MoTa2O8 (space group Cmmm) | PET-OMAD-S (machine-learned potential) | unit cell volume (Z = 2) 302.3 Å³
ScNi4Zn (space group F-43m) | SCAN | unit cell volume 295.4 Å³ | number of atoms in the cell 24
Ga2Ca2Sb (space group R-3m) | DFT-r2SCAN | unit-cell volume (hexagonal axes, Z = 3) 387.1 Å³ | volume per atom 25.81 Å³
PdCo3Ni3 (space group R3m) | DFT-PBEsol | unit-cell volume (hexagonal axes) 233.9 Å³ | number of formula units Z 3
RuSmGe (space group I4/mmm) | DFT-r2SCAN | cell volume 248.3 Å³ | number of formula units Z 4
InTi3O (space group Cmcm) | DFT-r2SCAN | unit cell volume 298.7 Å³ | number of formula units Z 4
TiKAsCl2 (space group P-6m2) | PET-OMat-S (machine-learned potential) | cell volume 141.4 Å³ | number of formula units Z 1
CrW4V5 (space group P4/mmm) | DFT-PBEsol | volume of the conventional unit cell (10 atoms) 137.5 Å³
Hg3Mg3S4Se2 (space group P3m1) | DFT-r2SCAN | cell volume V (Z = 1) 306.2 Å³
Ga6Ca2SiGe (space group Amm2) | PET-OMat-S (machine-learned potential) | cell volume V 415.6 Å³ | number of formula units Z 2
Au2RbCs3Sb2 (space group Pm) | DFT-r2SCAN | unit cell volume (8 atoms) 332.8 Å³ | volume per atom 41.60 Å³
Ni2Au2Sn3 (space group Amm2) | DFT (LDA) | volume of the conventional unit cell 254.9 Å³ | number of atoms in the cell 14 | volume per atom 18.21 Å³
Th2ZrN3 (space group P-3m1) | DFT-r2SCAN | unit cell volume (6 atoms) 91.92 Å³
zirconium diarsenide (space group Pnma) | DFT-PBE | unit cell volume (12 atoms) 232.6 Å³
BaNiB2O5 (space group P1) | r²SCAN+U | unit cell volume 117.5 Å³ | number of atoms in the cell 9
ScMgSe2I (space group I-4m2) | optB86b-vdW | volume of the conventional unit cell 293.8 Å³ | number of atoms in the cell 10
Rh3Ni3MgP4 (space group P-6m2) | DFT-r2SCAN | volume of the conventional unit cell (11 atoms) 140.4 Å³
CdCuCsSeS (space group C2/m) | vdW-DF2 | unit-cell volume (Z = 4) 638.5 Å³
moissanite-6H (carborundum) | PET-MAD-S 1.6 (machine-learned potential) | unit cell volume (12 atoms) 124.2 Å³
SrCaTi2O6 (space group Pmm2) | DFT-PBEsol | unit cell volume 117.5 Å³ | number of formula units Z 1 | volume per atom 11.75 Å³
C15 Co2Ta | DFT-HSE06 (remark: doubtful) | unit cell volume 325.1 Å³ | number of formula units Z 8
InSc2N3 (space group Cmcm) | PET-OMat-S (machine-learned potential) | volume of the unit cell 289.0 Å³ | number of atoms in the cell 24
WSe3 (space group P4/ncc) | rev-vdW-DF2 | volume of the unit cell (16 atoms) 472.6 Å³ | volume per atom 29.54 Å³
CaPdPtGa2 (space group I-4m2) | PET-OMat-S (machine-learned potential) | unit-cell volume (10 atoms) 191.4 Å³ | volume per atom 19.14 Å³